Calculations on SrAu2Si2 (#139) (element: Au) with PBEsol, harmonic, at constant volume yield a vibrational heat capacity at 298 K from PBEsol harmonic phonon calculations of 117.0 J/(mol K).
Calculations on RaHBr (#129) with PBEsol, harmonic, at constant volume yield a vibrational heat capacity at 298 K from PBEsol harmonic phonon calculations of 58.5 J/(mol K).
With PBEsol, harmonic, at constant volume, we obtain for Tm2MgGe2 (P4/mbm) a vibrational heat capacity at 298 K from PBEsol harmonic phonon calculations of 118.5 J/(mol K).
With PBEsol, harmonic, at constant volume, we obtain for LiTlPo (#62) a vibrational heat capacity at 298 K from PBEsol harmonic phonon calculations of 71.7 J/(mol K).
Calculations on BaCu2ThTe4 (#12) (element: Cu) with PBEsol, harmonic, at constant volume yield a vibrational heat capacity at 298 K from PBEsol harmonic phonon calculations of 195.2 J/(mol K).
Calculations on CaAlSi (#109) (element: Al) with PBEsol, harmonic, at constant volume yield a vibrational heat capacity at 298 K from PBEsol harmonic phonon calculations of 67.2 J/(mol K).
Calculations on La7Lu (#225) with PBEsol, harmonic, at constant volume yield a vibrational heat capacity at 298 K from PBEsol harmonic phonon calculations of 197.6 J/(mol K).
Calculations on LaMg2Si2 (I4/mmm) (element: La) with PBEsol, harmonic, at constant volume yield a vibrational heat capacity at 298 K from PBEsol harmonic phonon calculations of 113.5 J/(mol K).
Calculations on RbCoO2 (Cmcm) with PBEsol, harmonic, at constant volume yield a vibrational heat capacity at 298 K from PBEsol harmonic phonon calculations of 81.2 J/(mol K).
Calculations on Rb2Pt3Se4 (#69) (element: Rb) with PBEsol, harmonic, at constant volume yield a vibrational heat capacity at 298 K from PBEsol harmonic phonon calculations of 216.0 J/(mol K).
Calculations on LaPd2Ge2 (#139) (element: Ge) with PBEsol, harmonic, at constant volume yield a vibrational heat capacity at 298 K from PBEsol harmonic phonon calculations of 120.0 J/(mol K).
With PBEsol, harmonic, at constant volume, we obtain for CsSrHTe (#187) (element: Sr) a vibrational heat capacity at 298 K from PBEsol harmonic phonon calculations of 86.4 J/(mol K).
Calculations on RuRhSb2 (P21/m) (element: Sb) with PBEsol, harmonic, at constant volume yield a vibrational heat capacity at 298 K from PBEsol harmonic phonon calculations of 94.8 J/(mol K).
With PBEsol, harmonic, at constant volume, we obtain for Li3PrSb2 (P-3m1) a vibrational heat capacity at 298 K from PBEsol harmonic phonon calculations of 135.6 J/(mol K).
With PBEsol, harmonic, at constant volume, we obtain for TiNb2Ge2 (#127) (element: Ge) a vibrational heat capacity at 298 K from PBEsol harmonic phonon calculations of 114.0 J/(mol K).
With PBEsol, harmonic, at constant volume, we obtain for δ-LiAlO2 a vibrational heat capacity at 298 K from PBEsol harmonic phonon calculations of 67.2 J/(mol K). As measured, LiAlO2 (phase not stated) has a heat capacity of 67.81 J/(mol K) (298 K).
With PBEsol, harmonic, at constant volume, we obtain for KLa2CuTeS3 (#63) (element: Cu) a vibrational heat capacity at 298 K from PBEsol harmonic phonon calculations of 189.6 J/(mol K).
Calculations on Zr7B10N2 (#166) with PBEsol, harmonic, at constant volume yield a vibrational heat capacity at 298 K from PBEsol harmonic phonon calculations of 315 J/(mol K).
Calculations on K2Pd3Se4 (Fmmm) with PBEsol, harmonic, at constant volume yield a vibrational heat capacity at 298 K from PBEsol harmonic phonon calculations of 215.1 J/(mol K).
Calculations on Li3NdSb2 (#164) with PBEsol, harmonic, at constant volume yield a vibrational heat capacity at 298 K from PBEsol harmonic phonon calculations of 135.6 J/(mol K).
With PBEsol, harmonic, at constant volume, we obtain for Mg2Si (#225) a vibrational heat capacity at 298 K from PBEsol harmonic phonon calculations of 67.5 J/(mol K). In experiments on Mg2Si (Fm-3m), the heat capacity is 67.9 J/(mol K) (298 K).
Calculations on KBaAu4 (#191) with PBEsol, harmonic, at constant volume yield a vibrational heat capacity at 298 K from PBEsol harmonic phonon calculations of 147.6 J/(mol K).
With PBEsol, harmonic, at constant volume, we obtain for RbWMo2S3 (#6) a vibrational heat capacity at 298 K from PBEsol harmonic phonon calculations of 158.9 J/(mol K).
With PBEsol, harmonic, at constant volume, we obtain for BaAg2SnS4 (#23) (element: Ba) a vibrational heat capacity at 298 K from PBEsol harmonic phonon calculations of 187.2 J/(mol K).